Calculated properties

| Crystal | Space group | Theory | Ag spin moment magnitude (with SOC) [μB] | Mn spin moment magnitude (with SOC) [μB] | Total ms (with SOC) [μB per formula unit] |
|---|---|---|---|---|---|
| trigonal thallium silver manganese bromide (Tl₃AgMn₂Br₉) | P3̄m1 | r2SCAN+U+rVV10 | 0.15 | 4.36 | 9.01 |